Calculated properties

Calculations on P vacancy in In4AsP3 (Amm2) (site 4d at 0 0.25 0.62) with r2SCAN+rVV10 with HSE06 band edges (remark: further charges may be stable) yield a zero phonon line (hole capture at charge -1) of 0.69 eV, a relaxation energy (hole capture at charge -1) of 0.22 eV, a mean phonon energy (hole capture at charge -1) of 14 meV, a lower bound on the Huang Rhys factor (hole capture at charge -1) of 15.9, a classical barrier to nonradiative capture (hole capture at charge -1) of 0.26 eV and an emission peak if radiative (hole capture at charge -1) of 0.47 eV.

With r2SCAN+rVV10, we obtain for MgCO3·5H2O (P-1) a formation energy of -1.34 eV/atom.

With r²SCAN, we obtain for WRu7 (P-6m2) a rms displacement at 298 K (W, c) of 0.052 Å, a rms displacement at 298 K (W, perpendicular to c) of 0.048 Å, a rms displacement at 298 K (Ru, c) of 0.051 Å and a rms displacement at 298 K (Ru, perpendicular to c) of 0.049 Å.

With r²SCAN, we obtain for intermetallic Au3In2Sn2 (C2/m) a states at the Fermi level per eV per atom of its element (Au 5d) of 0.087, a states at the Fermi level per eV per atom of its element (In 5s) of 0.14, a states at the Fermi level per eV per atom of its element (In 5p) of 0.32, a states at the Fermi level per eV per atom of its element (Sn 5s) of 0.073 and a states at the Fermi level per eV per atom of its element (Sn 5p) of 0.53.